DFT results

| Formula | Symmetry | Case | Method | Remark | Result | measured |
|---|---|---|---|---|---|---|
| Ag2CdSiTeSe3 | Cm, no. 8 | n-type conduction | HSE06 with spin–orbit coupling | - | highest power factor over relaxation time (300 K) 1.5 ×10¹⁰ W/(m K² s); highest power factor over relaxation time (600 K) 3.9 ×10¹⁰ W/(m K² s); highest power factor over relaxation time (900 K) 8.2 ×10¹⁰ W/(m K² s) | - |
| Li5Ni3Mn2O10 | P-1 | - | r²SCAN+U | - | density 4.70 g/cm³; energy above competing phases 20 meV/atom | - |
| Mo4Ir5Ge (molybdenum iridium germanide) | P2_1/m, no. 11 | - | DFT (r2SCAN) | - | formation energy -0.26 eV per atom | - |
| LaSiBO5 | P3_1, no. 144 | - | r²SCAN shifted to the HSE06 gap | - | refractive index at 589 nm (across c) 1.74; refractive index at 589 nm (along c) 1.75 | - |
| ScTiGeN | P-3m1, no. 164 | - | DFT (PBEsol) | without LO-TO splitting | highest zone-center phonon 566 cm⁻¹ | - |
| MnAsS | Pmn2_1, no. 31 | - | DFT (r2SCAN) | - | nearest neighbours (As–S) 2.30 Å; nearest neighbours (Mn–S) 2.47 Å | - |
| MgZnNI | Pnma | - | hybrid DFT (HSE06) | - | calculated least direct gap 3.64 eV; calculated band gap with spin-orbit coupling 3.45 eV; calculated least direct gap with spin-orbit coupling 3.53 eV | - |
| Sc8C3O | R-3m, no. 166 | - | DFT (r2SCAN) | - | plasma frequency 2.85 eV; rms Fermi velocity 3.28 ×10⁵ m/s; resistivity times mean free path 19.8 ×10⁻¹⁶ Ω m²; lowest plasma frequency 1.49 eV; highest plasma frequency 3.33 eV; resistivity times mean free path along best axis 14.5 ×10⁻¹⁶ Ω m² | - |
| Li2CaH4 | I41/amd | - | DFT (r2SCAN) | - | electron mass (in the ab plane) 0.38 m_e; electron mass (along c) 1.1 m_e | - |
| hafnium orthosilicate (HfSiO4) | I4_1/amd, no. 141 | silicon-site tungsten | DD-RSH-CAM | - | transition level above valence band (+2/+1) 4.06 eV; transition level below conduction band (+2/+1) 4.85 eV; transition level above valence band (+1/0) 5.67 eV; transition level below conduction band (+1/0) 3.25 eV | - |
| LuNiSb(110)/cubic lanthanum aluminate (110) interface | - | - | r²SCAN+rVV10 with HSE06 band edges | - | valence offset (film less substrate) 4.11 eV; conduction offset (film less substrate) -0.41 eV | - |
| TlPb2BrF4 | P4/mmm, no. 123 | - | r²SCAN shifted to the HSE06 gap with spin–orbit coupling | - | refractive index at long wavelengths 2.00; electronic permittivity 4.01; refractive index at 589 nm 2.08; birefringence at long wavelengths 0.063; birefringence at 589 nm 0.076; Abbe number 18 | - |
| K2ZrI2Br4 | C2/m, no. 12 | - | hybrid DFT (HSE06) | - | calculated band gap 3.34 eV | - |
| Ni6PdO8 (nickel palladium oxide) | Fm-3m, no. 225 | - | r²SCAN+U | - | largest spin moment within a sphere 1.67 μB; best other order less best altermagnet -74 meV per magnetic atom | - |
| normal spinel magnesium thioindate | - | - | HSEsol | - | calculated least direct gap 2.68 eV; density 4.14 g/cm³; energy above competing phases -3 meV/atom | density 4.132 g/cm³ (spinel, X-ray density) |
| La3As2Te | P-3m1, no. 164 | - | r²SCAN+rVV10 | - | band centre from the Fermi level (filled shells, As 4p) -2.49 eV; electrons per atom (filled shells, Te 5s) 1.6; band centre from the Fermi level (filled shells, Te 5s) -11.94 eV; electrons per atom (filled shells, Te 5p) 4.5; band centre from the Fermi level (filled shells, Te 5p) -3.65 eV | - |
| Ba3Zn2Ge2 | Immm | - | hybrid DFT (HSE06) | - | lowest optical phonon at the zone centre (negative if imaginary) 47.18 cm⁻¹ | - |
| YGaSi (yttrium gallium silicide) | I4_1md, no. 109 | - | DFT (r2SCAN) | - | shear modulus 57.3 GPa; Young's modulus 143 GPa; Poisson ratio 0.25; density 5.25 g/cm³; hydrostatic bulk modulus 91.8 GPa; universal anisotropy index 0.33 | - |
| Na2Si2S5 | Cmcm | at 300 K | DFT (r2SCAN) | - | cubic forces at classical thermal displacements percent of harmonic 18; four phonon percent of heat carrying phonons scattering 22; tunnelling percent of conductivity 42 | - |
| Ba6Y2Fe4O15 (barium yttrium iron oxide) | P2/c, no. 13 | - | r²SCAN+U | - | electron mass (along a) 49 m_e | - |
| FeRhIrZn | F-43m | - | DFT (r2SCAN) | - | interband ε2 (0.5 eV) 19; interband ε2 (0.75 eV) 11; interband ε2 (1 eV) 10; interband ε2 (1.25 eV) 17; interband ε2 (1.5 eV) 32; interband ε2 (2 eV) 35 | - |
| strontium fluorosilicate (SrSiF6) | R-3m, no. 166 | - | hybrid DFT (HSE06) | - | calculated band gap 10.07 eV | - |
| CaSbO3 | C2/m | - | SevenNet-l3i5 (machine-learned potential) | - | lowest optical phonon at the zone centre (negative if imaginary) 50.42 cm⁻¹ | - |
| gold monoiodide (AuI) | P4_2/ncm, no. 138 | - | BEEF-vdW | it relaxed far from the starting structure | formation energy -0.12 eV per atom | formation enthalpy 0 eV/atom (298 K) |